Simulation summary

At the PET-OMat-S (machine-learned potential) level, HfFePd6 in No. 123 (remark: not the ground state) shows a unit cell volume (16 atoms) of 246.7 Å³ and a volume per atom of 15.42 Å³.

According to PBEsol, CuAu-ordered Ga2AsSb in P-4m2 (remark: doubtful) has a volume of the conventional unit cell of 102.3 Å³ and a number of atoms in the cell of 4.

At the HSE06 level, NaP2ON3 in No. 1 shows a cell volume V of 82.39 Å³, a number of atoms in the cell of 7 and a volume per atom of 11.77 Å³.

At the MACE-MPA-0 (machine-learned potential) level, BaAg2S2 in No. 164 shows a volume of the conventional unit cell of 123.9 Å³ and a number of formula units Z of 1.

At the SevenNet-l3i5 (machine-learned potential) level, L10 MnNi in No. 123 shows a volume of the unit cell (Z = 1) of 24.83 Å³.

At the PBEsol level, Eu3SnZnTe5 in No. 160 shows a volume of the unit cell (hexagonal axes) of 913.6 Å³, a number of atoms in the cell of 30 and a volume per atom of 30.45 Å³.

According to optB88-vdW, CaB3O3(OH)5·4H2O in P21/c (remark: it relaxed far from the starting structure) has a cell volume (Z = 4) of 954.7 Å³.

According to r2SCAN, ordered BeZnS1.75Se0.25 in No. 156 has a conventional cell volume (16 atoms) of 277.6 Å³.

At the SevenNet-0 (machine-learned potential) level, MoGeO4 in No. 65 (remark: doubtful: it relaxed to a cell whose proportions differ from the given one's by over 8%) shows a unit-cell volume of 131.3 Å³ and a number of formula units Z of 2.

According to PET-OMAD-S (machine-learned potential), PbIn in R-3m has a unit cell volume (hexagonal axes, Z = 3) of 168.1 Å³.

At the r2SCAN level, ordered Cd0.8Hg0.2Se0.2Te0.8 in No. 160 shows a unit-cell volume (hexagonal axes) of 1019 Å³ and a number of atoms in the cell of 30.

According to r2SCAN+D3(BJ), KNa3H4 in Pm-3m has a cell volume of 126.7 Å³ and a number of formula units Z of 1.

At the r2SCAN+rVV10 level, C12H12CuN10O6 in No. 2 shows a unit cell volume (41 atoms) of 401.0 Å³ and a volume per atom of 9.780 Å³.

At the r2SCAN+rVV10 level, C2H18F6N8O2Si in No. 2 shows a unit cell volume (37 atoms) of 304.1 Å³.

At the r2SCAN level, KNaC2 in No. 59 shows a unit cell volume of 159.6 Å³, a number of formula units Z of 2 and a volume per atom of 19.95 Å³.

According to r2SCAN+rVV10, BaReO3Cl3 in No. 4 has a cell volume V of 349.0 Å³ and a number of atoms in the cell of 16.